[r2SCAN] Cu4P10Sn (space group R3m): equilibrium volume at 300 K = 18.31 Å³/atom, density at 300 K = 4.13 g/cm³, static bulk modulus B_0 = 66 GPa, bulk modulus K at T = 0 K = 65 GPa, bulk modulus K at T = 300 K = 64 GPa, heat capacity at constant pressure (T = 300 K) = 321 J/(mol K)
[PBEsol+DMFT] CoSi3Zr3 (space group C2/m): Sommerfeld parameter γ = 13.895 mJ/(mol K²)
[r2SCAN] MnTaTi (space group Imma): hull distance = 123 meV per atom, cohesive energy (E_coh) = 5.26 eV/atom, Fermi-level density of states = 0.54 per eV per atom, band-structure Sommerfeld coefficient γ_band = 3.81 mJ/(mol K²), mass density = 9.78 g/cm³, formation energy per atom including spin-orbit coupling = 0.028 eV/atom
[r2SCAN] Bi9Ti8 (space group P4/nmm): hull distance = 0.0 meV per atom, cohesive energy (E_coh) = 3.64 eV/atom, Fermi-level density of states = 0.54 per eV per atom, band-structure Sommerfeld coefficient γ_band = 21.8 mJ/(mol K²), mass density = 9.55 g/cm³, formation energy per atom including spin-orbit coupling = -0.192 eV/atom
[PBEsol+DMFT] AsCuOPd (space group P4/nmm), (100) facet, 3.9 Å thick layer: Sommerfeld parameter γ = 3.388 mJ/(mol K²)
[r2SCAN+U+rVV10] Br6CuKPu (space group C2/c): hull distance = 63 meV per atom, Fermi-level density of states = 0.57 per eV per atom, band-structure Sommerfeld coefficient γ_band = 12.15 mJ/(mol K²), mass density = 4.64 g/cm³, formation energy per atom including spin-orbit coupling = -1.431 eV/atom
[r2SCAN] AuLaRhSi2 (space group I-4m2): hull distance = 99 meV per atom, cohesive energy (E_coh) = 5.24 eV/atom, Fermi-level density of states = 0.65 per eV per atom, band-structure Sommerfeld coefficient γ_band = 7.65 mJ/(mol K²), mass density = 8.89 g/cm³, formation energy per atom including spin-orbit coupling = -0.834 eV/atom
[r2SCAN+U] spinel In2MnO4: molar heat capacity at constant volume at 50 K = 21.7 J/(mol K), molar heat capacity at constant volume at 100 K = 58.1 J/(mol K), molar heat capacity at constant volume at 200 K = 114.1 J/(mol K), molar heat capacity at constant volume at 298 K = 140.7 J/(mol K), molar heat capacity at constant volume at 600 K = 164.5 J/(mol K), molar heat capacity at constant volume at 1000 K = 170.8 J/(mol K)
[r2SCAN] Al2C3N6 (space group R-3c): vib. entropy (50 K) = 3 J/(mol K), vib. entropy (100 K) = 20 J/(mol K), vib. entropy (200 K) = 76 J/(mol K), vib. entropy (298 K) = 131 J/(mol K), vib. entropy (600 K) = 265 J/(mol K), vib. entropy (1000 K) = 385 J/(mol K)
[r2SCAN] CTi3Zn (space group Pm-3m): hull distance = 7 meV per atom, cohesive energy (E_coh) = 5.19 eV/atom, Fermi-level density of states = 0.59 per eV per atom, band-structure Sommerfeld coefficient γ_band = 7.00 mJ/(mol K²), mass density = 5.14 g/cm³
[r2SCAN] Ba6Pt2Zn (space group P-31m): hull distance = 36 meV per atom, cohesive energy (E_coh) = 3.29 eV/atom, Fermi-level density of states = 0.46 per eV per atom, band-structure Sommerfeld coefficient γ_band = 9.81 mJ/(mol K²), mass density = 5.04 g/cm³, formation energy per atom including spin-orbit coupling = -0.479 eV/atom
[PBEsol] CaSn3Te4 (space group Pm-3m): directionally averaged linear coefficient of thermal expansion (CTE) at 300 K = 21.26 ppm/K, Gruneisen gamma at 300 K = 2.346, isobaric heat capacity C_p at T = 300 K = 204.80 J/(mol K), S at 298.15 K = 387.92 J/(mol K)
[r2SCAN] MnNbTi2 (space group P4/mmm): hull distance = 32 meV per atom, cohesive energy (E_coh) = 4.79 eV/atom, Fermi-level density of states = 0.75 per eV per atom, band-structure Sommerfeld coefficient γ_band = 7.04 mJ/(mol K²), mass density = 6.58 g/cm³
[r2SCAN] RhSc2Si3 (space group P63/mmc): hull distance = 43 meV per atom, cohesive energy (E_coh) = 5.46 eV/atom, Fermi-level density of states = 0.29 per eV per atom, band-structure Sommerfeld coefficient γ_band = 4.02 mJ/(mol K²), mass density = 4.58 g/cm³
[PBEsol+DMFT] WMo (space group Fd-3m): Sommerfeld parameter γ = 2.994 mJ/(mol K²)
[r2SCAN] Cu9LaNi3 (space group C2/m): hull distance = 40 meV per atom, cohesive energy (E_coh) = 4.14 eV/atom, Fermi-level density of states = 0.45 per eV per atom, band-structure Sommerfeld coefficient γ_band = 13.9 mJ/(mol K²), mass density = 8.72 g/cm³
[r2SCAN] Y12Co5Te (space group Immm): hull distance = 14 meV per atom, cohesive energy (E_coh) = 4.42 eV/atom, Fermi-level density of states = 0.53 per eV per atom, band-structure Sommerfeld coefficient γ_band = 22.7 mJ/(mol K²), mass density = 5.48 g/cm³, formation energy per atom including spin-orbit coupling = -0.233 eV/atom
[r2SCAN+rVV10] a-Zr0.61Ta0.33Nb0.06O2.19 (remark: a learned potential made the glass): phonon contribution to the entropy at 300 K = 2.32 k_B per atom, zero-point energy = 69.9 meV per atom
[r2SCAN] Ca2O6TiZr (space group P21/c): molar heat capacity at constant volume at 50 K = 22 J/(mol K), molar heat capacity at constant volume at 100 K = 78 J/(mol K), molar heat capacity at constant volume at 200 K = 159 J/(mol K), molar heat capacity at constant volume at 298 K = 197 J/(mol K), molar heat capacity at constant volume at 600 K = 234 J/(mol K), molar heat capacity at constant volume at 1000 K = 244 J/(mol K)
[r2SCAN] Bi4Ni4Ti3 (space group I-42m): vib. entropy (50 K) = 40 J/(mol K), vib. entropy (100 K) = 124 J/(mol K), vib. entropy (200 K) = 270 J/(mol K), vib. entropy (298 K) = 368 J/(mol K), vib. entropy (600 K) = 553 J/(mol K), vib. entropy (1000 K) = 693 J/(mol K)
[r2SCAN] LaPd4As3 (space group P4/mmm): hull distance = 63 meV per atom, cohesive energy (E_coh) = 4.34 eV/atom, Fermi-level density of states = 0.47 per eV per atom, band-structure Sommerfeld coefficient γ_band = 8.96 mJ/(mol K²), mass density = 8.82 g/cm³
[r2SCAN] LuScO3 (lutetium scandate) (space group P63cm): vib. entropy (50 K) = 6.0 J/(mol K), vib. entropy (100 K) = 23.0 J/(mol K), vib. entropy (200 K) = 63.0 J/(mol K), vib. entropy (298 K) = 98.0 J/(mol K), vib. entropy (600 K) = 173.5 J/(mol K), vib. entropy (1000 K) = 235.0 J/(mol K)
[PBEsol+DMFT] HfMoTaW (space group Pm), with the lattice vectors of TiTaWMo: Sommerfeld parameter γ = 9.232 mJ/(mol K²)
[r2SCAN] Au4Cu3Mn2 (space group C2/m): hull distance = 34 meV per atom, cohesive energy (E_coh) = 3.70 eV/atom, Fermi-level density of states = 0.28 per eV per atom, band-structure Sommerfeld coefficient γ_band = 5.94 mJ/(mol K²), mass density = 13.39 g/cm³, formation energy per atom including spin-orbit coupling = -0.182 eV/atom
[r2SCAN] Co0.8B0.11Si0.09 amorphous alloy (remark: a learned potential made the glass; some cells are partly ordered): phonon contribution to the entropy at 300 K = 3.20 k_B per atom, zero-point energy = 44.7 meV per atom
[PBEsol+DMFT] CoFeHf8Zn2 (space group I4/mmm): Sommerfeld parameter γ = 31.33 mJ/(mol K²)
[r2SCAN] AgCu7 (space group Fmmm): hull distance = 60 meV per atom, cohesive energy (E_coh) = 3.71 eV/atom, Fermi-level density of states = 0.29 per eV per atom, band-structure Sommerfeld coefficient γ_band = 5.44 mJ/(mol K²), mass density = 9.40 g/cm³
[r2SCAN] HfLa2P4Y (space group P2/m): hull distance = 30 meV per atom, cohesive energy (E_coh) = 5.69 eV/atom, Fermi-level density of states = 0.22 per eV per atom, band-structure Sommerfeld coefficient γ_band = 4.16 mJ/(mol K²), mass density = 5.89 g/cm³, formation energy per atom including spin-orbit coupling = -1.708 eV/atom
[r2SCAN] MoTaTi3 (space group C2/m): hull distance = 55 meV per atom, cohesive energy (E_coh) = 5.55 eV/atom, Fermi-level density of states = 1.17 per eV per atom, band-structure Sommerfeld coefficient γ_band = 13.75 mJ/(mol K²), mass density = 8.26 g/cm³, formation energy per atom including spin-orbit coupling = -0.027 eV/atom
[PBEsol+DMFT] Mn3Sb2V3 (space group R32): Sommerfeld parameter γ = 30.752 mJ/(mol K²)
[PBEsol+DMFT] Ti3Te4 (space group R-3m): Sommerfeld parameter γ = 52.570 mJ/(mol K²)
[r2SCAN] Al6CuMn5 (space group Cmmm): hull distance = 11 meV per atom, cohesive energy (E_coh) = 3.77 eV/atom, Fermi-level density of states = 0.38 per eV per atom, band-structure Sommerfeld coefficient γ_band = 10.7 mJ/(mol K²), mass density = 5.03 g/cm³